| crystal | theory | remark | result |
|---|---|---|---|
| non-crystalline tantalum barium germanium silicon oxide (Ta0.55Ba0.19Ge0.15Si0.11O2.085) | r2SCAN+rVV10 | a learned potential made the glass | mean Born charge of Ba 2.83 e; mean Born charge of Ge 3.70 e; mean Born charge of O -2.17 e; mean Born charge of Si 3.64 e; mean Born charge of Ta 5.54 e |
| amorphous Ti88Sr12 oxide | r2SCAN+rVV10 | a learned potential made the glass | mean Born charge of O -2.60 e; mean Born charge of Sr 2.75 e; mean Born charge of Ti 5.18 e |
| non-crystalline HfLaSiON (19.3 at.% Hf, 15 at.% La, 4.2 at.% Si, 45.5 at.% O and 16 at.% N) | r2SCAN+rVV10 | a learned potential made the glass | mean Born charge of Hf 4.58 e; mean Born charge of La 4.18 e; mean Born charge of N -3.04 e; mean Born charge of O -2.57 e; mean Born charge of Si 3.23 e |
| amorphous Zr88Y12 oxynitride with 23% N | r2SCAN+rVV10 | a learned potential made the glass | mean Born charge of N -3.28 e; mean Born charge of O -2.68 e; mean Born charge of Y 4.04 e; mean Born charge of Zr 5.02 e |
| non-crystalline silicon zirconium lanthanum phosphorus oxide (Si0.53Zr0.21La0.14P0.12O1.99) | r2SCAN+rVV10 | a learned potential made the glass | mean Born charge of La 4.02 e; mean Born charge of O -1.90 e; mean Born charge of P 3.70 e; mean Born charge of Si 3.40 e; mean Born charge of Zr 4.63 e |
| amorphous Hf54Y24Al11Ti11 oxide | r2SCAN+rVV10 | a learned potential made the glass | mean Born charge of Al 3.00 e; mean Born charge of Hf 4.92 e; mean Born charge of O -2.42 e; mean Born charge of Ti 4.61 e; mean Born charge of Y 3.90 e |
| non-crystalline Se-As-S (25 at.% As and 5 at.% S, balance Se) | r2SCAN+rVV10 | a learned potential made the glass | mean Born charge of As 1.73 e; mean Born charge of S -1.01 e; mean Born charge of Se -0.54 e |
| non-crystalline IGO (In:Ga = 80:20) | r2SCAN+rVV10 | a learned potential made the glass | mean Born charge of Ga 2.98 e; mean Born charge of In 3.25 e; mean Born charge of O -2.14 e |
| non-crystalline silicon aluminum oxide (Si0.94Al0.06O1.97) | r2SCAN+rVV10 | a learned potential made the glass; the cells have voids | mean Born charge of Al 2.60 e; mean Born charge of O -1.61 e; mean Born charge of Si 3.20 e |
| non-crystalline Nb-doped Ta2O5 (14 cation % Nb) | r2SCAN+rVV10 | a learned potential made the glass | mean Born charge of Nb 6.00 e; mean Born charge of O -2.56 e; mean Born charge of Ta 6.46 e |
| non-crystalline Se-Sb-Ag (43 at.% Sb and 7 at.% Ag, balance Se) | r2SCAN+rVV10 | a learned potential made the glass | mean Born charge of Ag 1.06 e; mean Born charge of Sb 2.43 e; mean Born charge of Se -2.25 e |
| amorphous ZrTiO4 | r2SCAN+rVV10 | a learned potential made the glass | mean Born charge of O -2.61 e; mean Born charge of Ti 5.02 e; mean Born charge of Zr 5.43 e |
| non-crystalline silicon phosphorus oxide (Si0.72P0.28O2.14) | r2SCAN+rVV10 | a learned potential made the glass | mean Born charge of O -1.56 e; mean Born charge of P 3.36 e; mean Born charge of Si 3.32 e |
| amorphous Sn47Zn40In13 oxide | r2SCAN+rVV10 | a learned potential made the glass | mean Born charge of In 3.31 e; mean Born charge of O -2.07 e; mean Born charge of Sn 4.00 e; mean Born charge of Zn 2.17 e |
| non-crystalline aluminum titanium hafnium oxide (Al0.65Ti0.19Hf0.16O1.675) | r2SCAN+rVV10 | a learned potential made the glass | mean Born charge of Al 2.96 e; mean Born charge of Hf 4.76 e; mean Born charge of O -2.11 e; mean Born charge of Ti 4.35 e |
| non-crystalline BSiON (18.6 at.% B, 18.6 at.% Si, 57.7 at.% O and 5 at.% N) | r2SCAN+rVV10 | a learned potential made the glass | mean Born charge of B 2.17 e; mean Born charge of N -1.83 e; mean Born charge of O -1.60 e; mean Born charge of Si 3.28 e |
| non-crystalline Ge-doped SiO2 (6 cation % Ge) | r2SCAN+rVV10 | a learned potential made the glass; the cells have voids | mean Born charge of Ge 3.11 e; mean Born charge of O -1.59 e; mean Born charge of Si 3.19 e |
| non-crystalline Ge3As4Se3 | r2SCAN+rVV10 | a learned potential made the glass | mean Born charge of As -0.13 e; mean Born charge of Ge 1.91 e; mean Born charge of Se -1.73 e |
| non-crystalline lead zirconium oxide (Pb0.5Zr0.5O1.5) | r2SCAN+rVV10 | a learned potential made the glass | mean Born charge of O -2.64 e; mean Born charge of Pb 2.94 e; mean Born charge of Zr 5.02 e |
| non-crystalline gallium indium tin zinc oxide (Ga0.32In0.24Sn0.24Zn0.2O1.52) | r2SCAN+rVV10 | a learned potential made the glass | mean Born charge of Ga 2.98 e; mean Born charge of In 3.29 e; mean Born charge of O -2.07 e; mean Born charge of Sn 3.99 e; mean Born charge of Zn 2.15 e |
| non-crystalline Se-Ge-S-P (21 at.% Ge, 8 at.% S and 6 at.% P, balance Se) | r2SCAN+rVV10 | a learned potential made the glass | mean Born charge of Ge 2.41 e; mean Born charge of P 1.43 e; mean Born charge of S -1.34 e; mean Born charge of Se -0.75 e |
| non-crystalline aluminum germanium zirconium oxide (Al0.75Ge0.2Zr0.05O1.625) | r2SCAN+rVV10 | a learned potential made the glass | mean Born charge of Al 2.83 e; mean Born charge of Ge 3.38 e; mean Born charge of O -1.86 e; mean Born charge of Zr 4.52 e |
| non-crystalline hafnium lanthanum silicon barium oxide (Hf0.58La0.28Si0.08Ba0.06O1.8) | r2SCAN+rVV10 | a learned potential made the glass | mean Born charge of Ba 2.83 e; mean Born charge of Hf 4.78 e; mean Born charge of La 4.21 e; mean Born charge of O -2.43 e; mean Born charge of Si 3.35 e |
| non-crystalline silicon strontium oxide (Si0.93Sr0.07O1.93) | r2SCAN+rVV10 | a learned potential made the glass; the cells have voids | mean Born charge of O -1.63 e; mean Born charge of Si 3.18 e; mean Born charge of Sr 2.37 e |